Simulation summary

## ordered Ga0.75Al0.25P (#121), Al vacancy diffusion, ion charge: 3, path: the easiest
r²SCAN on a learned potential's paths results
activation energy for migration solely on the moving element's own sublattice: 3.48 eV